Calculated properties

formula & space group & system & method & remark & result & experimental value \\
\hline
monoclinic Cu12Y3CaBa8O24 & No. 12 & - & r2SCAN+U & - & E above hull 7 meV/atom; D(EF) 0.27 per eV per atom; band value of the electronic specific heat coefficient 30.2 mJ/(mol K²); volumetric mass density 5.98 g/cm3 & - \\
α-Ti2Se & - & - & r2SCAN & - & lattice vibrational entropy at 50 K 3.6 J/(mol K); lattice vibrational entropy at 100 K 19.8 J/(mol K); lattice vibrational entropy at 200 K 54.6 J/(mol K); lattice vibrational entropy at 298 K 80.4 J/(mol K); lattice vibrational entropy at 600 K 130.2 J/(mol K); lattice vibrational entropy at 1000 K 168.0 J/(mol K) & - \\
orthorhombic CrCs3Se2S2 & No. 42 & - & r2SCAN+rVV10 & - & E above hull 105 meV/atom; cohesive energy per atom 3.31 eV atom⁻¹; D(EF) 0.38 per eV per atom; band value of the electronic specific heat coefficient 7.20 mJ/(mol K²); volumetric mass density 3.87 g/cm3 & - \\
antifluorite Li2Se & - & - & r2SCAN & - & heat capacity at 50 K and constant volume 12.0 J/(mol K); heat capacity at 100 K and constant volume 31.5 J/(mol K); heat capacity at 200 K and constant volume 56.1 J/(mol K); heat capacity at 298 K and constant volume 65.1 J/(mol K); heat capacity at 600 K and constant volume 72.3 J/(mol K); heat capacity at 1000 K and constant volume 73.8 J/(mol K) & heat capacity 71.47 J/(mol K) (298.15 K) \\
BaSr5Ag6 & Cmmm & - & r2SCAN & - & E above hull 59 meV/atom; cohesive energy per atom 2.58 eV atom⁻¹; D(EF) 0.83 per eV per atom; band value of the electronic specific heat coefficient 23.4 mJ/(mol K²); volumetric mass density 5.58 g/cm3 & - \\
a-ZTO (Sn:Zn = 59:41) & - & - & r2SCAN+rVV10 & a learned potential made the glass & S_vib(300 K) 2.51 k_B per atom; zero-point energy (ZPE) 65.1 meV/atom & - \\
rhombohedral Ti4InN5 & No. 166 & - & PET-MAD, harmonic, on a structure that the potential relaxed and DFT didn't & - & first phononic band gap edge ratio from a machine-learned interatomic potential (upper/lower, 1 when there is no gap) 1.06; zero-point vibrational energy (ZPVE) from a machine-learning interatomic potential 69.0 meV/atom; vibrational entropy at 298 K by a learned potential 177 J/(mol K) & - \\
rhombohedral EuSrAsBr & No. 160 & - & r2SCAN+rVV10 & - & E above hull 7 meV/atom; cohesive energy per atom 4.05 eV atom⁻¹; D(EF) 0.16 per eV per atom; band value of the electronic specific heat coefficient 1.48 mJ/(mol K²); volumetric mass density 5.26 g/cm3 & - \\
NbCo2B2 & Cmc21 & - & r2SCAN & - & E above hull 53 meV/atom; cohesive energy per atom 6.10 eV atom⁻¹; D(EF) 0.67 per eV per atom; band value of the electronic specific heat coefficient 7.90 mJ/(mol K²); volumetric mass density 8.01 g/cm3 & - \\
tetragonal Ga6Ir4Ca & No. 121 & - & r2SCAN & - & E above hull 100 meV/atom; cohesive energy per atom 4.81 eV atom⁻¹; D(EF) 0.53 per eV per atom; band value of the electronic specific heat coefficient 13.8 mJ/(mol K²); volumetric mass density 10.27 g/cm3; formation energy with SOC -0.473 eV atom⁻¹ & - \\
Li2CrCl4 & C2/c & - & r2SCAN+U & - & heat capacity at 50 K and constant volume 42.7 J/(mol K); heat capacity at 100 K and constant volume 98.0 J/(mol K); heat capacity at 200 K and constant volume 145.6 J/(mol K); heat capacity at 298 K and constant volume 160.3 J/(mol K); heat capacity at 600 K and constant volume 170.8 J/(mol K); heat capacity at 1000 K and constant volume 172.9 J/(mol K) & - \\
rhombohedral Ni9Ti2Zr & No. 166 & - & r2SCAN & - & E above hull 21 meV/atom; cohesive energy per atom 5.18 eV atom⁻¹; D(EF) 0.23 per eV per atom; band value of the electronic specific heat coefficient 6.4 mJ/(mol K²); volumetric mass density 8.34 g/cm3 & - \\
HfV2 & I4/mmm & - & r2SCAN & - & E above hull 7 meV/atom; cohesive energy per atom 5.23 eV atom⁻¹; D(EF) 0.89 per eV per atom; band value of the electronic specific heat coefficient 6.30 mJ/(mol K²); volumetric mass density 8.97 g/cm3; formation energy with SOC 0.003 eV atom⁻¹ & HfV2 (Laves C15, Fd-3m): density 9.3 g/cm³; HfV2 (Laves phase, Fd-3m): Sommerfeld coefficient 65.1 mJ/(mol K²) \\
VMoNi12In2 & I4/mmm & - & PBEsol+DMFT & - & electronic specific heat coefficient Cel/T 33.94 mJ/(mol K²) & - \\
rhombohedral PdCo5Fe & No. 160 & - & PBEsol+DMFT & - & electronic specific heat coefficient Cel/T 103.25 mJ/(mol K²) & - \\
cubic Co2Nb3Si & No. 227 & - & r2SCAN & - & lattice vibrational entropy at 50 K 12.6 J/(mol K); lattice vibrational entropy at 100 K 49.2 J/(mol K); lattice vibrational entropy at 200 K 120.6 J/(mol K); lattice vibrational entropy at 298 K 172.8 J/(mol K); lattice vibrational entropy at 600 K 272.4 J/(mol K); lattice vibrational entropy at 1000 K 347.4 J/(mol K) & - \\
Sr8Pd3Ag2 & Cmmm & - & r2SCAN & - & E above hull 77 meV/atom; cohesive energy per atom 2.82 eV atom⁻¹; D(EF) 0.48 per eV per atom; band value of the electronic specific heat coefficient 14.7 mJ/(mol K²); volumetric mass density 4.65 g/cm3 & - \\
NiIr7 & Fm-3m & - & r2SCAN & - & heat capacity at 50 K and constant volume 59.2 J/(mol K); heat capacity at 100 K and constant volume 138.4 J/(mol K); heat capacity at 200 K and constant volume 180.8 J/(mol K); heat capacity at 298 K and constant volume 191.2 J/(mol K); heat capacity at 600 K and constant volume 197.6 J/(mol K); heat capacity at 1000 K and constant volume 198.4 J/(mol K) & - \\
tetragonal Ga5MoSc2 & No. 107 & - & PBEsol+DMFT & - & electronic specific heat coefficient Cel/T 9.616 mJ/(mol K²) & - \\
phosgenite (Pb2CO3Cl2) & - & - & r2SCAN & - & heat capacity at 50 K and constant volume 70.4 J/(mol K); heat capacity at 100 K and constant volume 112.8 J/(mol K); heat capacity at 200 K and constant volume 141.6 J/(mol K); heat capacity at 298 K and constant volume 155.2 J/(mol K); heat capacity at 600 K and constant volume 179.2 J/(mol K); heat capacity at 1000 K and constant volume 190.4 J/(mol K) & - \\
cubic Fe & No. 225 & [001]–[110] shear strain: +3.6% & PBEsol+DMFT & - & electronic specific heat coefficient Cel/T 7.301 mJ/(mol K²) & unstrained Fe (α, Im-3m): Sommerfeld coefficient 5.02 mJ/(mol K²) (low-temperature heat capacity) \\
cubic CuPdZrSc & No. 216 & - & r2SCAN & - & E above hull 85 meV/atom; cohesive energy per atom 4.88 eV atom⁻¹; D(EF) 0.82 per eV per atom; band value of the electronic specific heat coefficient 7.76 mJ/(mol K²); volumetric mass density 7.15 g/cm3 & - \\
Sc5ZnSn3 & P63/mcm & - & r2SCAN & - & E above hull 1 meV/atom; cohesive energy per atom 4.18 eV atom⁻¹; D(EF) 0.72 per eV per atom; band value of the electronic specific heat coefficient 15.21 mJ/(mol K²); volumetric mass density 5.45 g/cm3; formation energy with SOC -0.690 eV atom⁻¹ & - \\
tetragonal Ni2CoV & No. 123 & - & PBEsol+DMFT & - & electronic specific heat coefficient Cel/T 4.200 mJ/(mol K²) & - \\